DFT results

With DFT (PBE), we obtain for 2 nm of TiN with Σ5(210) boundaries lined with Sc and C a solution energy of copper of 0.844 eV and a migration barrier of copper of 0.853 eV.